Calculated properties

Q: What does DFT (r2SCAN) give for Y5ScAl6 (space group Immm)?
A: The worst-axis ρ0λ is 27.4 ×10⁻¹⁶ Ω m².

Q: What does DFT (r2SCAN) give for Sr₆AgGa (space group I4/mmm)?
A: The worst-axis ρ0λ is 181 ×10⁻¹⁶ Ω m².

Task: estimate the DFT (r2SCAN) result for YHf₅ (space group P6̄2m).
Answer: worst-axis ρ0λ 22.3 ×10⁻¹⁶ Ω m²

Q: What does DFT (r2SCAN) give for HfTiAsP (space group P3̄m1)?
A: The worst-axis ρ0λ is 45.3 ×10⁻¹⁶ Ω m².

Task: estimate the DFT (r2SCAN) result for VCo3Ni4 (space group I4/mmm).
Answer: worst-axis ρ0λ 18.1 ×10⁻¹⁶ Ω m² and spin polarization of the current -3 %

Task: estimate the DFT (r2SCAN) result for Pd6Zn2Si (space group P-62m).
Answer: worst-axis ρ0λ 12.4 ×10⁻¹⁶ Ω m²

Task: estimate the DFT (r2SCAN) result for Y₄GeS₃ (space group R3̄m).
Answer: worst-axis ρ0λ 45.6 ×10⁻¹⁶ Ω m²

Task: estimate the DFT (r2SCAN) result for FeCu₃Zn₄ (space group P4/mmm).
Answer: worst-axis ρ0λ 13.4 ×10⁻¹⁶ Ω m²

Q: What does DFT (r2SCAN) give for TbNiSb2 (space group P4/nmm)?
A: The worst-axis ρ0λ is 36.7 ×10⁻¹⁶ Ω m².

Task: estimate the DFT (r2SCAN) result for BaMg6Ga2 (space group P4/mmm).
Answer: worst-axis ρ0λ 17.0 ×10⁻¹⁶ Ω m²

Q: What does r²SCAN+rVV10 give for Ti₃Te₂ (space group I4/mmm)?
A: The worst-axis ρ0λ is 107 ×10⁻¹⁶ Ω m².

Task: estimate the DFT (r2SCAN) result for Ba₂Mg₁₂In₅ (space group R3̄m).
Answer: worst-axis ρ0λ 32.9 ×10⁻¹⁶ Ω m²

Q: What does DFT (r2SCAN) give for Y₃ThP₄ (space group Cmmm)?
A: The worst-axis ρ0λ is 27.7 ×10⁻¹⁶ Ω m².

Q: What does DFT (r2SCAN) give for FeRh₆Cu (space group P4/mmm)?
A: The worst-axis ρ0λ is 6.86 ×10⁻¹⁶ Ω m² and the spin polarization of the current is 23 %.

Q: What does DFT (r2SCAN) give for MgZrInGa (space group Pmmm)?
A: The worst-axis ρ0λ is 17.8 ×10⁻¹⁶ Ω m².

Task: estimate the DFT (r2SCAN) result for V₂Cr₄Al₃C₃ (space group C2/c).
Answer: worst-axis ρ0λ 82.9 ×10⁻¹⁶ Ω m²